Calculated properties

1. Ti4Os7IrSi4 [P-43m, #215]: r2SCAN meta-GGA magnetic moment per formula unit 0.58 μB
2. Ge2OsTe2 [P2_1/c, #14]: r2SCAN+rVV10 magnetic moment per formula unit 0.00 μB
3. SbSe2 [Cmc2_1, #36]: r2SCAN+rVV10 magnetic moment per formula unit 0.00 μB
4. Fe2O2(CO3) [Imm2]: DFT (PBE) magnetic moment per formula unit 0.00 μB
5. NaLa2RuO6 [P2_1/c, #14]: DFT (PBE) magnetic moment per formula unit 0.00 μB
6. Na3SbF6 [C2/m, #12]: r2SCAN meta-GGA magnetic moment per formula unit 0.00 μB
7. CoNiAgAl3 [P4mm, #99]: DFT-LDA magnetic moment per formula unit 0.38 μB
8. Ni2PtO6 [P-31m, #162]: r2SCAN+rVV10 magnetic moment per formula unit 0.00 μB
9. FePtSi2 [P4/mmm, #123]: BLYP (remark: another spin order may be lower) magnetic moment per formula unit 1.43 μB
10. HgCdTe2 [R3m, #160]: HSE06+D3 magnetic moment per formula unit 0.00 μB
11. SrLaH5 [P4/mmm, #123]: r2SCAN meta-GGA magnetic moment per formula unit 0.00 μB
12. Rb2CuSb [Cmcm, #63]: r2SCAN meta-GGA magnetic moment per formula unit 0.00 μB